formula, case, theory, remark, result
amorphous AlN (atomic ratio Al:N = 50:50), "Fe replacing Al (FeAl), ⟨…⟩ over sites", HSE, this method missed its lab check in oxides; a learned potential made the glass; only 3 of 6 sites gave a value, vertical level above valence band (charge 0 to +1) 0.18 eV; vertical level below conduction band (charge 0 to +1) 3.35 eV
amorphous InGaZnO (atomic ratio In:Ga:Zn:O = 14.3:14.3:14.3:57.1), "missing Zn atom (VZn), ⟨…⟩ over sites", HSE, this method missed its lab check; a learned potential made the glass, vertical level above valence band (charge -2 to -1) 0.40 eV; vertical level below conduction band (charge -2 to -1) 2.35 eV
amorphous YO (atomic ratio Y:O = 40:60), "Ta replacing Y (TaY), ⟨…⟩ over sites", HSE, this method missed its lab check; a learned potential made the glass; only 1 of 5 sites gave a value, vertical level above valence band (charge +1 to 0) 5.37 eV; vertical level below conduction band (charge +1 to 0) 0.04 eV
amorphous ZrSiO4, "Nb on Zr's site, mean over sites", HSE, this method missed its lab check; a learned potential made the glass; only 2 of 6 sites gave a value, vertical level above valence band (charge 0 to -1) 5.41 eV; vertical level below conduction band (charge 0 to -1) 0.09 eV
amorphous Na2Si2O5, "Ti on Si's site, mean over sites", HSE, this method missed its lab check; a learned potential made the glass; HSE06 spreads holes too much in silica, vertical level above valence band (charge -1 to 0) 2.94 eV; vertical level below conduction band (charge -1 to 0) 2.28 eV; vertical level above valence band (charge -2 to -1) 1.74 eV; vertical level below conduction band (charge -2 to -1) 3.48 eV
amorphous HfAl2O5, "W on Hf's site, mean over sites", HSE, this method missed its lab check; a learned potential made the glass, vertical level above valence band (charge +2 to +1) 3.79 eV; vertical level below conduction band (charge +2 to +1) 1.94 eV; vertical level above valence band (charge +1 to +2) 1.43 eV; vertical level below conduction band (charge +1 to +2) 4.30 eV; vertical level above valence band (charge +1 to 0) 4.78 eV; vertical level below conduction band (charge +1 to 0) 0.95 eV
amorphous SiO2, "Te on Si's site, mean over sites", HSE, this method missed its lab check; a learned potential made the glass; HSE06 spreads holes too much in silica, vertical level above valence band (charge -1 to 0) 4.12 eV; vertical level below conduction band (charge -1 to 0) 3.37 eV
amorphous TiO (atomic ratio Ti:O = 33.3:66.7), "Ir replacing Ti (IrTi), ⟨…⟩ over sites", HSE, this method missed its lab check; a learned potential made the glass, vertical level above valence band (charge -1 to 0) 1.56 eV; vertical level below conduction band (charge -1 to 0) 2.69 eV; vertical level above valence band (charge -2 to -1) 2.20 eV; vertical level below conduction band (charge -2 to -1) 2.04 eV; vertical level above valence band (charge -3 to -2) 2.49 eV; vertical level below conduction band (charge -3 to -2) 1.74 eV
amorphous SiNO (atomic ratio Si:N:O = 40:40:20), "Fe interstitial (Fe_i), ⟨…⟩ over sites", HSE, this method missed its lab check in oxides; a learned potential made the glass, vertical level above valence band (charge +2 to +1) 2.74 eV; vertical level below conduction band (charge +2 to +1) 1.95 eV; vertical level above valence band (charge +1 to 0) 3.68 eV; vertical level below conduction band (charge +1 to 0) 0.97 eV; vertical level above valence band (charge 0 to +1) 0.76 eV; vertical level below conduction band (charge 0 to +1) 3.92 eV
amorphous Si3N4, "As replacing N (AsN), ⟨…⟩ over sites", HSE, this method missed its lab check in oxides; a learned potential made the glass; only 3 of 6 sites gave a value, vertical level above valence band (charge 0 to +1) 0.07 eV; vertical level below conduction band (charge 0 to +1) 4.19 eV
amorphous LaSiO (atomic ratio La:Si:O = 18.2:18.2:63.6), "Si on the O site (SiO), ⟨…⟩ over sites", HSE, this method missed its lab check; a learned potential made the glass, vertical level above valence band (charge -1 to 0) 3.00 eV; vertical level below conduction band (charge -1 to 0) 2.83 eV; vertical level above valence band (charge -1 to -2) 5.58 eV; vertical level below conduction band (charge -1 to -2) 0.25 eV; vertical level above valence band (charge -2 to -1) 3.09 eV; vertical level below conduction band (charge -2 to -1) 2.75 eV
amorphous Ga2O3, "La on Ga's site, mean over sites", HSE, this method missed its lab check; a learned potential made the glass; only 3 of 6 sites gave a value, vertical level above valence band (charge +1 to 0) 2.51 eV; vertical level below conduction band (charge +1 to 0) 1.24 eV
amorphous ZnSnO (atomic ratio Zn:Sn:O = 20:20:60), "Zr replacing Sn (ZrSn), ⟨…⟩ over sites", HSE, this method missed its lab check; a learned potential made the glass, vertical level above valence band (charge +1 to 0) 2.04 eV; vertical level below conduction band (charge +1 to 0) 0.46 eV
amorphous ZrO (atomic ratio Zr:O = 33.3:66.7), "Ru interstitial (Ru_i), ⟨…⟩ over sites", HSE, this method missed its lab check; a learned potential made the glass, vertical level above valence band (charge +2 to +3) 1.11 eV; vertical level below conduction band (charge +2 to +3) 4.10 eV; vertical level above valence band (charge +2 to +1) 4.76 eV; vertical level below conduction band (charge +2 to +1) 0.49 eV; vertical level above valence band (charge +1 to +2) 1.95 eV; vertical level below conduction band (charge +1 to +2) 3.26 eV
amorphous SnO (atomic ratio Sn:O = 33.3:66.7), "C replacing O (CO), ⟨…⟩ over sites", HSE, this method missed its lab check; a learned potential made the glass; only 2 of 6 sites gave a value, vertical level above valence band (charge -1 to 0) 0.81 eV; vertical level below conduction band (charge -1 to 0) 1.50 eV
amorphous HfO (atomic ratio Hf:O = 33.3:66.7), "Se replacing O (SeO), ⟨…⟩ over sites", HSE, this method missed its lab check; a learned potential made the glass, vertical level above valence band (charge +2 to +1) 5.09 eV; vertical level below conduction band (charge +2 to +1) 0.52 eV; vertical level above valence band (charge +1 to +2) 0.69 eV; vertical level below conduction band (charge +1 to +2) 4.92 eV; vertical level above valence band (charge +1 to 0) 3.39 eV; vertical level below conduction band (charge +1 to 0) 2.22 eV
amorphous LaO (atomic ratio La:O = 40:60), "Mo replacing La (MoLa), ⟨…⟩ over sites", HSE, this method missed its lab check; a learned potential made the glass, vertical level above valence band (charge +1 to +2) 1.64 eV; vertical level below conduction band (charge +1 to +2) 3.14 eV; vertical level above valence band (charge +1 to 0) 4.55 eV; vertical level below conduction band (charge +1 to 0) 0.25 eV; vertical level above valence band (charge 0 to +1) 2.03 eV; vertical level below conduction band (charge 0 to +1) 2.74 eV
amorphous ScO (atomic ratio Sc:O = 40:60), "C interstitial (C_i), ⟨…⟩ over sites", HSE, this method missed its lab check; a learned potential made the glass, vertical level above valence band (charge 0 to -1) 4.97 eV; vertical level below conduction band (charge 0 to -1) 0.48 eV; vertical level above valence band (charge -1 to 0) 2.09 eV; vertical level below conduction band (charge -1 to 0) 3.39 eV; vertical level above valence band (charge -1 to -2) 4.92 eV; vertical level below conduction band (charge -1 to -2) 0.56 eV
amorphous TaO (atomic ratio Ta:O = 28.6:71.4), "Cu replacing Ta (CuTa), ⟨…⟩ over sites", HSE, this method missed its lab check; a learned potential made the glass; only 3 of 6 sites gave a value, vertical level above valence band (charge 0 to -1) 3.71 eV; vertical level below conduction band (charge 0 to -1) 1.22 eV; vertical level above valence band (charge -2 to -1) 0.19 eV; vertical level below conduction band (charge -2 to -1) 4.73 eV